First-principles data

Mg3ZnSe4 in P-43m, Al on Zn's site
functional: r²SCAN+rVV10 with HSE06 band edges
charge-state transition level (+/0) referenced to the VBM: 3.20 eV
charge-state transition level (+/0) under the CBM: 0.05 eV

m-hafnium dioxide, (Ta_Hf–Ba_Hf) defect complex
functional: PBE0
remark: the host may rearrange around Ba_Hf–Ta_Hf(+1)
charge-state transition level (+/-) referenced to the VBM: 1.77 eV

tetragonal Rb5LiO2Te in #123, rubidium-on-lithium antisite defect
functional: r²SCAN+rVV10 with HSE06 band edges
charge-state transition level (+/0) referenced to the VBM: 0.63 eV
charge-state transition level (+/0) under the CBM: 1.32 eV

alpha-tin(II) selenide, Sb_Sn
functional: r²SCAN+rVV10 with HSE06 band edges
remark: further charges may be stable
charge-state transition level (+/0) referenced to the VBM: 1.04 eV
charge-state transition level (+/0) under the CBM: 0.00 eV

RbLuO2 in R-3m, F_O
functional: HSE06 hybrid DFT
remark: further charges may be stable
charge-state transition level (+/0) referenced to the VBM: 4.98 eV
charge-state transition level (+/0) under the CBM: 0.04 eV

rhombohedral LaOF in R-3m, interstitial H
functional: DD-RSH-CAM
charge-state transition level (+/-) referenced to the VBM: 4.60 eV
charge-state transition level (+/-) under the CBM: 2.93 eV

PtIn6Ge2O9 in Fm-3m, In_Pt
functional: HSE06 hybrid DFT
charge-state transition level (3+/2+) referenced to the VBM: 1.28 eV
charge-state transition level (3+/2+) under the CBM: 1.27 eV
charge-state transition level (2+/+) referenced to the VBM: 1.36 eV
charge-state transition level (2+/+) under the CBM: 1.18 eV
charge-state transition level (+/0) referenced to the VBM: 1.86 eV
charge-state transition level (+/0) under the CBM: 0.68 eV

Rb2BaCr2O8 in R-3m, V_O
functional: DD-RSH-CAM
remark: further charges may be stable
charge-state transition level (2+/+) referenced to the VBM: 3.26 eV
charge-state transition level (2+/+) under the CBM: 3.48 eV
charge-state transition level (+/0) referenced to the VBM: 4.19 eV
charge-state transition level (+/0) under the CBM: 2.55 eV

β-silver aluminum oxide, Mn_Al
functional: r²SCAN with HSE06 band edges
remark: further charges may be stable
charge-state transition level (2+/+) referenced to the VBM: 0.65 eV
charge-state transition level (2+/+) under the CBM: 1.74 eV
charge-state transition level (+/0) referenced to the VBM: 1.54 eV
charge-state transition level (+/0) under the CBM: 0.84 eV

Ta9VO25 in I-4, Ta vacancy, site 8g at 0.12 0.68 1.0
functional: r²SCAN with HSE06 band edges
remark: further charges may be stable
charge-state transition level (2+/-) referenced to the VBM: 1.34 eV
charge-state transition level (2+/-) under the CBM: 2.70 eV
charge-state transition level (-/5-) referenced to the VBM: 2.30 eV
charge-state transition level (-/5-) under the CBM: 1.75 eV

diamond cubic Si in Fd-3m, interstitial N next to interstitial O
functional: r2SCAN meta-GGA
charge-state transition level (+/-) referenced to the VBM: 0.76 eV

ordoñezite (zinc antimonate), Al_Zn
functional: r²SCAN with HSE06 band edges
remark: further charges may be stable
charge-state transition level (+/0) referenced to the VBM: 2.74 eV
charge-state transition level (+/0) under the CBM: 0.02 eV

Hf2N2S in Immm, S vacancy
functional: r²SCAN with HSE06 band edges
charge-state transition level (2+/+) referenced to the VBM: 1.28 eV
charge-state transition level (2+/+) under the CBM: 1.92 eV
charge-state transition level (+/0) referenced to the VBM: 1.91 eV
charge-state transition level (+/0) under the CBM: 1.29 eV
charge-state transition level (0/-) referenced to the VBM: 2.78 eV
charge-state transition level (0/-) under the CBM: 0.42 eV

MgTi2O2(PO4)2 in P21/c, Al_Ti
functional: r²SCAN with HSE06 band edges
charge-state transition level (0/-) referenced to the VBM: 1.87 eV
charge-state transition level (0/-) under the CBM: 3.20 eV

LuYO2(O2) in Cm, N_O, Wyckoff position 2a (0.59, 0, 0.78)
functional: HSE06 hybrid DFT
charge-state transition level (0/-) referenced to the VBM: 2.68 eV
charge-state transition level (0/-) under the CBM: 3.18 eV

Ag6Mo10O33 in P-1, Cl_O, on the 2i (0.04, 0.62, 0.63) site
functional: r²SCAN with HSE06 band edges
charge-state transition level (+/0) referenced to the VBM: 1.62 eV
charge-state transition level (+/0) under the CBM: 1.49 eV
charge-state transition level (0/-) referenced to the VBM: 2.72 eV
charge-state transition level (0/-) under the CBM: 0.40 eV